First-principles data

Crystal, Space group, System, Method, Longest In–X distance (X = first-shell neighbor) [Å], Perpendicular strain ε⊥ along the (100) normal [%]
In3GaS4, Cm, -1% biaxial strain in the (100) plane, r2SCAN+D3(BJ), 2.765, 0.661